Calculated properties

With r²SCAN+U, we obtain for Cu2FeCrO4 (P-3m1) a mean Bader charge (Cu) of 0.60 e, a mean Bader charge (Fe) of 1.91 e, a mean Bader charge (Cr) of 1.85 e and a mean Bader charge (O) of -1.24 e.
With DFT (r2SCAN), we obtain for SrCu4Sn (F-43m) a mean Bader charge (Sr) of 1.25 e, a mean Bader charge (Cu) of -0.23 e and a mean Bader charge (Sn) of -0.31 e.
With DFT (r2SCAN), we obtain for Cu4AgSb (F-43m) a mean Bader charge (Cu) of -0.04 e, a mean Bader charge (Ag) of 0.05 e and a mean Bader charge (Sb) of 0.10 e.
With r²SCAN+rVV10, we obtain for antiperovskite Pr3InN (Pm-3m) a mean Bader charge (Pr) of 1.29 e, a mean Bader charge (In) of -1.95 e and a mean Bader charge (N) of -1.91 e.